Calculated properties

ZnCd4Te5 (R3m) | r²SCAN and r²SCAN+rVV10 | static dielectric constant 11
Ba3ZnNb2O9 (P-3m1), Ti on Nb's site | r²SCAN with HSE06 band edges | (+/-) charge transition level above the VBM 1.04 eV | (+/-) charge transition level below the CBM 3.31 eV
Ge4CO6 (F-43m) | TASK | computed bandgap 5.3 eV
paracelsian-type Ga2SrSi2O8, Si-on-Ga antisite defect, site 4e at 0.07 0.69 0.05, in the growth that favours it most | r²SCAN with HSE06 band edges (remark: further charges may be stable) | defect formation energy E^f for a mid-gap Fermi level -0.97 eV
Y2ScPd9 (P4/mmm) | r²SCAN | computed bandgap 0.0 eV
copper(II) hydrogen phosphate (R-3), at 300 K | r²SCAN | third-order force as a percentage of the second-order force for classical thermal displacements 15
Ga3InSb4 (P-43m) | the study of doping limits (r²SCAN+rVV10, against HSE06's band edges) | E_CBM − E_pin for n-type doping -0.45 eV | p-type Fermi level limit above E_v -0.75 eV
TiNi4GeO8 (F-43m) | r²SCAN+U | net spin moment 0.0 μB/atom
Sc2GeSe4 (Fd-3m), Se vacancy defect, in the growth that favours it most | r²SCAN+rVV10 with HSE06 band edges | defect formation energy E^f for a mid-gap Fermi level 3.00 eV
ScSb3Se4Te2 (Cm), -2% uniaxial strain along [010] | PET-OMat-S+D3(BJ) (machine-learned potential) | V/N 27 Å^3/atom
Ca5PtAu4 (P4/mmm) | r²SCAN | spectral width of the indefinite-permittivity range 0.00 eV | mean interband ε″ (800–2500 nm) 8.6
SnPdRuMg (F-43m) | r²SCAN | ε_2 at 3 eV excluding the intraband (Drude) term 10 | ε_2 at 5 eV excluding the intraband (Drude) term 7.4
ReBi3O8 (I2_13) | r²SCAN | shear modulus 22.1 GPa | Young's modulus E 56.4 GPa | Poisson's ratio (μ) 0.28 | ρ_calc 8.05 g/cm^3 | bulk modulus 41.8 GPa | Ranganathan–Ostoja-Starzewski anisotropy index 0.03
Nb2Ti2Y4O15 (Imm2) | r²SCAN shifted to the HSE06 gap | long-wavelength index of refraction 2.22 | electronic part of the relative permittivity (ε_el) 4.94 | n(589 nm) 2.29 | optical birefringence (λ → ∞) 0.060 | birefringence (λ = 589 nm) 0.073 | Abbe's number 25
interface between cadmium(0001) and ceria(111) | r²SCAN+rVV10 with HSE06 band edges | electron Schottky barrier 0.86 eV
AlIn3AsSb3 (Pm) | GGA-PBEsol | lowest optical phonon frequency at Γ (imaginary shown as negative) 28.14 1/cm
Ag3P11 (Cm) | r²SCAN | Fröhlich coupling constant α for electrons 0.078 | binding energy of the electron polaron 1.7 meV | electron polaron effective mass 0.52 m_e | valence-band Fröhlich constant 0.065 | binding energy E_pol of a hole polaron 1.4 meV | hole effective mass including the polaron correction 0.36 m_e
RuBaAs (P4/nmm) | r²SCAN+rVV10 | Fermi-level DOS projected onto Ba 5d orbitals (per eV per Ba atom) 0.84 | Fermi-level DOS projected onto Ru 4d orbitals (per eV per Ru atom) 0.59 | Fermi-level DOS projected onto As 4s orbitals (per eV per As atom) 0.013 | Fermi-level DOS projected onto As 4p orbitals (per eV per As atom) 0.15
Al2TiO5 (Pnnm), +2% biaxial strain in the (010) plane | PET-MAD-S 1.6 (machine-learned potential) | V/N 12 Å^3/atom
SnAl3IrY3Si (P-6) | r²SCAN | lightness in the CIE L*a*b* color space 75 | a* value 2 | b* value -1 | chroma (C*_ab) 2
Au2Pt2La5 (Cmce) | r²SCAN | ΔE_f -0.9 eV/atom
Sn9La2Mg (P4/mmm), substitutional Ga on the Sn site (site 3 of 4), 1 in 18 | r²SCAN+D3(BJ) (remark: doubtful: it includes the strain energy of another functional's geometry) | substitutional energy 0.2 eV
TaAlSe4 (P2/m) | OFR2 | computed bandgap 0.0 eV
PuCs2As2O6 (C2/m) | r²SCAN+rVV10 shifted to the HSE06 gap | long-wavelength index of refraction 1.92 | electronic part of the relative permittivity (ε_el) 3.70 | n(589 nm) 2.01 | optical birefringence (λ → ∞) 0.179 | birefringence (λ = 589 nm) 0.234 | E_onset (direct absorption, α = 1/μm) 2.72 eV
NbBiNa2O6 (P2_1/c) | r²SCAN | V/N 12 Å^3/atom
Ru2NaP2 (I4/mmm) | r²SCAN | ΔE_f -0.7 eV/atom
Ti4NbRu3 (Pmmm) | r²SCAN | mean interband ε″ (800–2500 nm) 34
Ag2GeS3 (Cmc2_1) | r²SCAN | bulk-to-shear modulus ratio 3.91 | speed of sound (longitudinal) 3.99 km s⁻¹ | v_t 1.74 km s⁻¹ | mean sound speed 1.96 km s⁻¹ | Debye temp. 208 K | amorphous limit of the lattice thermal conductivity 0.52 W/m-K
Cu2InAlSe3S (P1) | ensemble Monte Carlo (on r²SCAN's valleys corrected by HSE06) | mean electron velocity over the first 50 nm of travel (E = 100 kV/cm) 3.33 10⁷ cm/s | electron v_d (100 kV/cm) 0.89 10⁷ cm/s
SrLa3Mg4 (Pmmm) | r²SCAN | ΔE_f -0.1 eV/atom
Tb2CaTe4 (P2/m) | r²SCAN+rVV10 | energy separation between the two highest valence bands 0.00 eV
AuRhMg4La2 (Amm2) | r²SCAN | La 5d orbital occupancy per atom 2.7 | barycentre of the filled part of the La 5d band referenced to the Fermi energy -1.77 eV | La 4f orbital occupancy per atom 0.2 | barycentre of the filled part of the La 4f band referenced to the Fermi energy -1.46 eV | Rh 4d orbital occupancy per atom 8.7 | barycentre of the filled part of the Rh 4d band referenced to the Fermi energy -2.28 eV